Task: estimate the r2SCAN meta-GGA result for Ba2ErRuO6 (Fm-3m) (at 300 K).
Answer: cubic anharmonicity of the forces at classical thermal amplitudes as a percentage of the harmonic term 16, 100 × τ_4ph⁻¹/τ_total⁻¹ for heat-carrying modes 14 and wave-like tunneling share of κL in percent 4

Task: estimate the r2SCAN meta-GGA result for LaNi4As2 (R-3m).
Answer: second-order elastic constant C11 246 GPa, second-order elastic constant C12 113 GPa, second-order elastic constant C13 86.7 GPa, second-order elastic constant C33 209 GPa, second-order elastic constant C44 47.1 GPa and second-order elastic constant C14 53.2 GPa

Task: estimate the r2SCAN meta-GGA result for Tl2RhF6 (P-3m1).
Answer: closest Rh–F contact distance 1.92 Å and closest Tl–F contact distance 2.93 Å

Task: estimate the r2SCAN meta-GGA result for Ba2RhPd3In4 (P-4m2).
Answer: 5s-projected electron count per In site in the occupied bands 1.3, mean energy of the filled indium 5s states measured from the Fermi level -5.56 eV, 5p-projected electron count per In site in the occupied bands 2.1 and mean energy of the filled indium 5p states measured from the Fermi level -2.46 eV

Task: estimate the r2SCAN meta-GGA result for the ordered Zr2.5Ti0.5Zn2(110) surface (P4/mmm) (film thickness 6.9 Å).
Answer: electronic DOS in a window of about ±0.2 eV centered on the Fermi energy 1.056 states/eV per atom

Q: What does r2SCAN meta-GGA give for MgPd2Ag (P4/mmm)?
A: The incompressibility is 125 GPa.

Task: estimate the HSE06 hybrid DFT result for Sr2HfSe4 (P21/m) (constrained to the Ba2HfSe4 lattice).
Answer: ⟨dNN⟩ 2.701 Å and mean first-shell distance at the Sr site 3.407 Å

Q: What does r²SCAN+rVV10 give for CaSc2Se4 (Fd-3m)?
A: The electron band mass is 0.70 m_0.